At the r²SCAN level, AuBF4 in Ccc2 shows a theoretical density of 4.70 g/cm3, a formation energy with respect to competing phases of 62 meV per atom and a cohesive energy Ec of 4.38 eV atom⁻¹.
At the PBE+U level, CsV2F6 in Imma shows a theoretical density of 3.81 g/cm3 and a D(EF) of 0.06 per eV per atom.
At the r²SCAN level, Sc8O11 in P-1 shows a theoretical density of 3.73 g/cm3, a formation energy with respect to competing phases of 30 meV per atom and a cohesive energy Ec of 7.03 eV atom⁻¹.
According to r2SCAN+U, U4O11 in C2/m has a theoretical density of 8.44 g/cm3 and a formation energy with respect to competing phases of 56 meV per atom.
According to r2SCAN+U+rVV10, K2CrCl4 in Cmce has a theoretical density of 2.39 g/cm3 and a formation energy with respect to competing phases of 2 meV per atom.
According to r²SCAN, K3FeO4 in I-42m has a theoretical density of 2.65 g/cm3 and a cohesive energy Ec of 3.86 eV atom⁻¹.
At the r2SCAN+rVV10 level, MgMn4Se5 in Cmcm shows a theoretical density of 5.36 g/cm3, a formation energy with respect to competing phases of 23 meV per atom and a cohesive energy Ec of 3.93 eV atom⁻¹.
According to r²SCAN, Eu2OF2 in P-3m1 has a theoretical density of 7.35 g/cm3, a formation energy with respect to competing phases of 79 meV per atom and a cohesive energy Ec of 5.38 eV atom⁻¹.
According to GGA-PBE, LaRh2Ge2 in I4/mmm has a theoretical density of 8.58 g/cm3, a formation energy with respect to competing phases of -40 meV per atom, a cohesive energy Ec of 5.53 eV atom⁻¹ and a D(EF) of 0.56 per eV per atom.
At the GGA-PBE level, SmCd2 in Fd-3m shows a theoretical density of 8.27 g/cm3, a formation energy with respect to competing phases of 50 meV per atom and a D(EF) of 0.87 per eV per atom.
At the r2SCAN+rVV10 level, PdSeIBr in P-1 shows a theoretical density of 5.90 g/cm3 and a cohesive energy Ec of 2.79 eV atom⁻¹.
At the r2SCAN+rVV10 level, KTaS3 in Pnma shows a theoretical density of 4.57 g/cm3, a formation energy with respect to competing phases of -28 meV per atom and a cohesive energy Ec of 5.02 eV atom⁻¹.
According to r²SCAN, TeOF2 in Cmcm has a theoretical density of 5.45 g/cm3, a formation energy with respect to competing phases of 23 meV per atom and a cohesive energy Ec of 3.51 eV atom⁻¹.
At the r²SCAN level, TlPt2Se3 in P-3m1 shows a theoretical density of 9.51 g/cm3, a formation energy with respect to competing phases of -61 meV per atom and a cohesive energy Ec of 4.03 eV atom⁻¹.
According to r²SCAN, Li2CrN2 in P-4m2 has a theoretical density of 3.38 g/cm3, a cohesive energy Ec of 3.79 eV atom⁻¹ and a D(EF) of 0.16 per eV per atom.
According to r²SCAN, LaCd4 in I4/mmm has a theoretical density of 7.92 g/cm3, a cohesive energy Ec of 1.94 eV atom⁻¹ and a D(EF) of 0.31 per eV per atom.
According to r2SCAN+rVV10, CsGaI3 in R-3m has a theoretical density of 4.24 g/cm3, a formation energy with respect to competing phases of 17 meV per atom and a cohesive energy Ec of 2.72 eV atom⁻¹.
According to r2SCAN+rVV10, Rb2NiBr5 in P4/mmm has a theoretical density of 4.00 g/cm3, a formation energy with respect to competing phases of 50 meV per atom and a cohesive energy Ec of 2.98 eV atom⁻¹.
According to r2SCAN+U, KFe3O6·2H2O in P1 has a theoretical density of 3.45 g/cm3 and a formation energy with respect to competing phases of 79 meV per atom.
At the GGA-PBEsol level, Ti3TcC2As2 in P3m1 shows a theoretical density of 6.74 g/cm3 and a D(EF) of 0.74 per eV per atom.
According to r²SCAN, YAsTe in P4/nmm has a theoretical density of 6.39 g/cm3, a formation energy with respect to competing phases of 50 meV per atom, a cohesive energy Ec of 4.40 eV atom⁻¹ and a D(EF) of 0.33 per eV per atom.
At the r2SCAN+rVV10 level, SrZnBr4 in I41/amd shows a theoretical density of 3.92 g/cm3, a formation energy with respect to competing phases of 41 meV per atom and a cohesive energy Ec of 3.27 eV atom⁻¹.
According to r²SCAN, Ba2TaBN4 in I-4 has a theoretical density of 7.12 g/cm3, a formation energy with respect to competing phases of 292 meV per atom and a cohesive energy Ec of 5.71 eV atom⁻¹.
According to r2SCAN+rVV10, K2Pt in Fm-3m has a theoretical density of 4.35 g/cm3, a formation energy with respect to competing phases of 183 meV per atom and a cohesive energy Ec of 2.61 eV atom⁻¹.
According to GGA-PBEsol, Ti in Fm-3m has a theoretical density of 4.789 g/cm3, a mean nearest-neighbor separation of 2.863 Å, an a-axis length of 4.049 Å and a min. NN distance for Ti of 2.863 Å. When Ti (fcc, Fm-3m) is measured, a = 4.116 Å (film, nanostructure, nanocrystalline, ECR plasma sputtered on NaCl, X-ray and electron diffraction). When Ti (α, hcp, P63/mmc) is measured, the density is 4.51 g/cm³ (293 K).
At the r²SCAN level, C15 YbIr2 shows a theoretical density of 17.57 g/cm3, a formation energy with respect to competing phases of -180 meV per atom and a cohesive energy Ec of 6.15 eV atom⁻¹.
According to r²SCAN, TiTe in P63/mmc has a theoretical density of 6.29 g/cm3, a formation energy with respect to competing phases of 50 meV per atom, a cohesive energy Ec of 4.24 eV atom⁻¹ and a D(EF) of 0.48 per eV per atom.
At the GGA-PBEsol level, Rh3H8 in Pm-3m shows a theoretical density of 7.28 g/cm3 and a D(EF) of 0.29 per eV per atom.
According to r²SCAN, ScAlSe3 in C2/m has a theoretical density of 4.19 g/cm3 and a cohesive energy Ec of 4.49 eV atom⁻¹.
At the r2SCAN+rVV10 level, BaMg2PbSn in P4/nmm shows a theoretical density of 5.72 g/cm3, a formation energy with respect to competing phases of 6 meV per atom, a cohesive energy Ec of 3.04 eV atom⁻¹ and a D(EF) of 0.19 per eV per atom.
According to r²SCAN, Ba2Fe2OSe2F2 in I4/mmm has a theoretical density of 5.78 g/cm3.
At the r2SCAN+rVV10 level, Ra2BiI in R-3m shows a theoretical density of 6.51 g/cm3, a formation energy with respect to competing phases of -7 meV per atom and a cohesive energy Ec of 3.31 eV atom⁻¹.